DFT results

## Eu3Ga2As4 (C2/c)
r2SCAN+rVV10 results
distance to the convex hull: 31 meV/atom
cohesive energy E_c: 3.89 eV/atom
density of states at the Fermi level: 0.07 per eV per atom
Sommerfeld constant without mass enhancement: 1.44 mJ/(mol K²)
density: 6.54 g/cm3
measured: density 6.327 g/cm³ (monoclinic, single crystal, 200 K, calculated from X-ray cell)

## CdSnAsP (I212121), element: Sn
a learned potential, harmonic, on a structure that the potential relaxed and DFT didn't results
first phononic band gap edge ratio from a machine-learned interatomic potential (upper/lower, 1 when there is no gap): 1.12
zero-point vibrational energy (ZPVE) from a machine-learning interatomic potential: 32.8 meV/atom
harmonic lattice entropy at 298 K from ML force field phonons: 141.6 J/(mol K)
tin phonon band centre from a machine-learned interatomic potential: 138 cm⁻¹
1D u_rms (Sn, 298 K, ML potential): 0.098 Å

## CaCu2 (Imma)
r2SCAN results
distance to the convex hull: 21 meV/atom
cohesive energy E_c: 3.38 eV/atom
density of states at the Fermi level: 0.36 per eV per atom
Sommerfeld constant without mass enhancement: 2.58 mJ/(mol K²)
density: 5.09 g/cm3

## AuRhSe4 (C2/m)
r2SCAN results
distance to the convex hull: 96 meV/atom
cohesive energy E_c: 3.41 eV/atom
density of states at the Fermi level: 0.10 per eV per atom
Sommerfeld constant without mass enhancement: 1.44 mJ/(mol K²)
density: 8.02 g/cm3
ΔE_f with SOC: -0.250 eV/atom